{"formula": "Pa3SiN6", "sg": "#36", "xc": "r2SCAN", "cell volume V (Z = 4) [Å³]": 544.8}
{"formula": "Pb2BiSbTe5", "sg": "#1", "xc": "PBEsol", "unit cell volume [Å³]": 615.8, "number of formula units Z": 2}